DFT results

r²SCAN+rVV10 with HSE06 band edges predicts that Hf(0001) deposited on SrN6(001) (remark: this method failed a lab check: a barrier's change between two metals on one substrate) has an electron Schottky barrier of 1.24 eV and a hole Schottky barrier of 3.67 eV.